Calculations on Ca$_4$Mg$_3$Zn$_2$ in C2/m with DFT (r2SCAN) yield a formation energy relative to the convex hull of 58 meV atom⁻¹, a cohesive energy of the solid of 1.94 eV/atom, a density of states at the Fermi level of 0.66 per eV per atom, a band value of the electronic specific heat coefficient of 14.04 mJ/(mol K²) and a theoretical density of 2.35 g/cc.

Calculations on TaSb in P4/nmm with r²SCAN+rVV10 yield a formation energy relative to the convex hull of 101 meV atom⁻¹, a cohesive energy of the solid of 5.68 eV/atom, a density of states at the Fermi level of 0.25 per eV per atom, a band value of the electronic specific heat coefficient of 1.18 mJ/(mol K²), a theoretical density of 12.23 g/cc and a SOC-corrected formation energy of -0.126 eV/atom.

With DFT (r2SCAN), we obtain for TiRuIrGa in F$\bar{4}$3m a softest optical mode frequency at q = 0 (negative if unstable) of 196.1 cm-1, a mean linear thermal expansivity at 300 K of 6.926 ×10⁻⁶ K⁻¹, a thermodynamic Grüneisen parameter γ$_{th}$ at 300 K of 1.896, a molar heat capacity at constant pressure and 300 K of 93.28 J/(mol K) and an entropy at 298.15 K of 114.92 J/(mol K).

Calculations on AgBi$_2$SbTe$_4$ in P2/m with r²SCAN+rVV10 yield a formation energy relative to the convex hull of 103 meV atom⁻¹, a cohesive energy of the solid of 2.73 eV/atom, a density of states at the Fermi level of 0.50 per eV per atom, a band value of the electronic specific heat coefficient of 9.52 mJ/(mol K²), a theoretical density of 7.90 g/cc and a SOC-corrected formation energy of -0.093 eV/atom.

Calculations on TiNiP in Pnma with DFT (r2SCAN) yield a formation energy relative to the convex hull of 0.0 meV atom⁻¹, a cohesive energy of the solid of 5.37 eV/atom, a density of states at the Fermi level of 0.62 per eV per atom, a band value of the electronic specific heat coefficient of 4.41 mJ/(mol K²) and a theoretical density of 6.19 g/cc.

With PBEsol+DMFT, we obtain for CsVS2 in C2/c an electronic specific-heat coefficient γ of 49.56 mJ/(mol K²).

Calculations on TiTaV$_2$O$_6$ in P1 with r²SCAN+U yield a phonon entropy S$_{ph}$(50 K) of 7 J/(mol K), a phonon entropy S$_{ph}$(100 K) of 34 J/(mol K), a phonon entropy S$_{ph}$(200 K) of 108 J/(mol K), a phonon entropy S$_{ph}$(298 K) of 176 J/(mol K), a phonon entropy S$_{ph}$(600 K) of 326 J/(mol K) and a phonon entropy S$_{ph}$(1000 K) of 447 J/(mol K).

Calculations on YScAg$_2$ in P4/mmm with DFT (r2SCAN) yield a formation energy relative to the convex hull of 25 meV atom⁻¹, a cohesive energy of the solid of 3.74 eV/atom, a density of states at the Fermi level of 0.61 per eV per atom, a band value of the electronic specific heat coefficient of 5.76 mJ/(mol K²) and a theoretical density of 6.62 g/cc.

With PBEsol+DMFT, we obtain for ScRuIn in P$\bar{6}$2m an electronic specific-heat coefficient γ of 5.859 mJ/(mol K²).

With DFT (r2SCAN), we obtain for La$_3$IrZn$_3$ in C2/m a formation energy relative to the convex hull of 61 meV atom⁻¹, a cohesive energy of the solid of 3.80 eV/atom, a density of states at the Fermi level of 0.82 per eV per atom, a band value of the electronic specific heat coefficient of 13.58 mJ/(mol K²), a theoretical density of 7.75 g/cc and a SOC-corrected formation energy of -0.457 eV/atom.

Calculations on Ti$_2$HfSb in P4/mmm with PBEsol+DMFT yield an electronic specific-heat coefficient γ of 12.040 mJ/(mol K²).

With DFT (r2SCAN), we obtain for Ba$_3$Pd$_2$Cu in Pnma a formation energy relative to the convex hull of 26 meV atom⁻¹, a cohesive energy of the solid of 3.43 eV/atom, a density of states at the Fermi level of 0.65 per eV per atom, a band value of the electronic specific heat coefficient of 9.18 mJ/(mol K²) and a theoretical density of 6.07 g/cc.

With r²SCAN+rVV10, we obtain for Ac$_2$Ni$_2$Br in R$\bar{3}$m a formation energy relative to the convex hull of 0.0 meV atom⁻¹, a cohesive energy of the solid of 4.65 eV/atom, a density of states at the Fermi level of 0.76 per eV per atom, a band value of the electronic specific heat coefficient of 8.90 mJ/(mol K²), a theoretical density of 8.19 g/cc and a SOC-corrected formation energy of -0.851 eV/atom.

Calculations on Ti$_4$Mn$_2$Si$_5$ in Ibam with DFT (r2SCAN) yield a formation energy relative to the convex hull of 14 meV atom⁻¹, a cohesive energy of the solid of 5.08 eV/atom, a density of states at the Fermi level of 0.36 per eV per atom, a band value of the electronic specific heat coefficient of 9.5 mJ/(mol K²) and a theoretical density of 4.84 g/cc.

Calculations on SnVTe$_4$ in P$\bar{6}$m2 with PBEsol+DMFT yield an electronic specific-heat coefficient γ of 28.686 mJ/(mol K²).

Calculations on K$_4$Ta$_2$Se$_9$ in P$\bar{1}$ with r²SCAN, harmonic yield a r2SCAN first phonon gap ω$_{top}$/ω$_{bottom}$ (no gap = 1) of 1.08, a DFT-r2SCAN zero point energy of 22.8 meV atom⁻¹ and a r²SCAN-calculated S$_{vib}$ at 298 K of 656 J/(mol K).

Calculations on NiPd3P2 in Ibam with DFT (r2SCAN) yield a formation energy relative to the convex hull of 79 meV atom⁻¹, a cohesive energy of the solid of 4.39 eV/atom, a density of states at the Fermi level of 0.53 per eV per atom, a band value of the electronic specific heat coefficient of 7.44 mJ/(mol K²) and a theoretical density of 8.65 g/cc.

Calculations on Hf4TlInC2 in P-6m2 with DFT (r2SCAN) yield a formation energy relative to the convex hull of 0.0 meV atom⁻¹, a cohesive energy of the solid of 6.42 eV/atom, a density of states at the Fermi level of 0.23 per eV per atom, a band value of the electronic specific heat coefficient of 4.32 mJ/(mol K²), a theoretical density of 12.42 g/cc and a SOC-corrected formation energy of -0.785 eV/atom.

Calculations on anti-CdI2-type Ti$_2$O in P$\bar{3}$m1 with PBEsol+DMFT yield an electronic specific-heat coefficient γ of 3.018 mJ/(mol K²).

With DFT (r2SCAN), we obtain for rhombohedral Ni$_3$C a formation energy relative to the convex hull of 76 meV atom⁻¹, a cohesive energy of the solid of 5.32 eV/atom, a density of states at the Fermi level of 0.67 per eV per atom, a band value of the electronic specific heat coefficient of 6.36 mJ/(mol K²) and a theoretical density of 8.15 g/cc. When Ni3C (trigonal, R-3c) is measured, the density is 7.957 g/cm³.

With DFT (r2SCAN), we obtain for Sc2Rh3Pt3 in Pmmm a formation energy relative to the convex hull of 0.0 meV atom⁻¹, a cohesive energy of the solid of 6.08 eV/atom, a density of states at the Fermi level of 0.72 per eV per atom, a band value of the electronic specific heat coefficient of 13.60 mJ/(mol K²), a theoretical density of 13.4 g/cc and a SOC-corrected formation energy of -0.895 eV/atom.

With DFT (r2SCAN), we obtain for Cs$_4$KLiGa$_2$F$_{12}$ in R$\bar{3}$m a phonon entropy S$_{ph}$(50 K) of 96 J/(mol K), a phonon entropy S$_{ph}$(100 K) of 238 J/(mol K), a phonon entropy S$_{ph}$(200 K) of 466 J/(mol K), a phonon entropy S$_{ph}$(298 K) of 632 J/(mol K), a phonon entropy S$_{ph}$(600 K) of 958 J/(mol K) and a phonon entropy S$_{ph}$(1000 K) of 1208 J/(mol K).

With DFT (r2SCAN), we obtain for LaAgAl in Imm2 a formation energy relative to the convex hull of 0.0 meV atom⁻¹, a cohesive energy of the solid of 3.90 eV/atom, a density of states at the Fermi level of 0.53 per eV per atom, a band value of the electronic specific heat coefficient of 3.75 mJ/(mol K²) and a theoretical density of 6.26 g/cc.

Calculations on ScZrNi$_2$(110) in Fm$\bar{3}$m (4.5-Å-thick slab) with PBEsol+DMFT yield an electronic specific-heat coefficient γ of 7.964 mJ/(mol K²).

Calculations on YTiNbMo2O12 in Cm with r²SCAN+rVV10, harmonic, at constant volume yield a C$_v$ (r2SCAN, harmonic, T = 298 K) of 311 J/(mol K).

With DFT (r2SCAN), we obtain for Rh2SnP in Pmmn a formation energy relative to the convex hull of 29 meV atom⁻¹, a cohesive energy of the solid of 5.05 eV/atom, a density of states at the Fermi level of 0.43 per eV per atom, a band value of the electronic specific heat coefficient of 4.04 mJ/(mol K²), a theoretical density of 9.00 g/cc and a SOC-corrected formation energy of -0.665 eV/atom.

Calculations on GaVSe$_4$ in Pnc2 with PBEsol+DMFT yield an electronic specific-heat coefficient γ of 7.380 mJ/(mol K²).

Calculations on SrMg$_4$In$_4$ in P4$_2$/nmc with DFT (r2SCAN) yield a formation energy relative to the convex hull of 90 meV atom⁻¹, a cohesive energy of the solid of 2.23 eV/atom, a density of states at the Fermi level of 0.34 per eV per atom, a band value of the electronic specific heat coefficient of 7.29 mJ/(mol K²) and a theoretical density of 4.46 g/cc.

Calculations on Ta$_5$W$_3$ in Cmmm with DFT (r2SCAN) yield a formation energy relative to the convex hull of 20 meV atom⁻¹, a cohesive energy of the solid of 8.03 eV/atom, a density of states at the Fermi level of 0.89 per eV per atom, a band value of the electronic specific heat coefficient of 16.88 mJ/(mol K²), a theoretical density of 17.7 g/cc and a SOC-corrected formation energy of -0.063 eV/atom.

With DFT (r2SCAN), we obtain for Pd$_7$P$_3$ in R$\bar{3}$ a formation energy relative to the convex hull of 5 meV atom⁻¹, a cohesive energy of the solid of 4.39 eV/atom, a density of states at the Fermi level of 0.35 per eV per atom, a band value of the electronic specific heat coefficient of 8.2 mJ/(mol K²) and a theoretical density of 9.42 g/cc. Experiment gives Pd7P3 (rhombohedral, R3) a density of 9.53 g/cm³ (X-ray density, X-ray diffraction).

Calculations on MgTaCo4Ga2 in P4/mmm with PBEsol+DMFT yield an electronic specific-heat coefficient γ of 33.936 mJ/(mol K²).

With r²SCAN, harmonic, at constant volume, we obtain for TlV$_5$Se$_8$ in Cm a C$_v$ (r2SCAN, harmonic, T = 298 K) of 329 J/(mol K).